Simulation summary

According to rigid-ion Morse (force field), Sr2ZrTiO6 (I4/m) has a cell volume of 262.0 Å³ and a number of atoms in the cell of 20.
According to r2SCAN, titanium(IV) oxide (P3₁21, no. 152) has a unit cell volume of 177.1 Å³ and a number of formula units Z of 3.